{"formula": "Mn4AsCl5", "sg": "P-1, No. 2", "xc": "r²SCAN+U+rVV10", "volume of the unit cell [Å³]": 466.8, "number of formula units Z": 2, "volume per atom [Å³]": 23.34}
{"formula": "CuNi2Au3Ag3In6", "sg": "R3", "xc": "PET-OMat-S (machine-learned potential)", "volume of the unit cell (hexagonal axes) [Å³]": 890.0, "number of atoms in the cell": 45}